Simulation summary

Cu₂In₄SbPTe₄ [C222, no. 21] by PBEsol -> unit-cell volume (Z = 2) 711.5 Å³
Mg₂RhAl₃ [R-3m, no. 166] by rev-vdW-DF2 -> unit cell volume (hexagonal axes, 18 atoms) 302.0 Å³
Mo by revPBE -> cell volume 31.82 Å³, number of atoms in the cell 2, volume per atom 15.91 Å³
Al₅P₂Sb₃ [I-4m2, no. 119] by PET-MAD-S 1.6 (machine-learned potential) -> unit cell volume 512.6 Å³, number of formula units Z 2
Ga₂₇As₂₅N₂ [P1, no. 1] by r2SCAN -> unit cell volume 1171 Å³, number of atoms in the cell 54
Ti₅Co [R-3m, no. 166] by MEAM (force field) (remark: doubtful: it relaxed to a cell whose proportions differ from the given one's by over 8%) -> unit cell volume (hexagonal axes, Z = 3) 290.5 Å³
YInSSe₂ [R3m, no. 160] by PBE+D3(BJ) -> unit cell volume (hexagonal axes, 15 atoms) 383.0 Å³, volume per atom 25.53 Å³
C14 TiCr₂ by r2SCAN -> conventional cell volume (Z = 4) 158.9 Å³
ordered Cs₀.₅Rb₀.₅LiS [P4mm, no. 99] by PBEsol -> unit cell volume 145.6 Å³, number of atoms in the cell 6
Zr₂TaWN₂ [P4mm, no. 99] by PBEsol -> unit cell volume 86.69 Å³, number of atoms in the cell 6, volume per atom 14.45 Å³
In2Sc4N3Sb3 [P3m1] by r2SCAN+rVV10 -> unit cell volume 256.9 Å³, number of atoms in the cell 12
SnGe9 [Cm] by PET-OMAD-S (machine-learned potential) -> volume of the conventional unit cell 477.8 Å³, number of atoms in the cell 20, volume per atom 23.89 Å³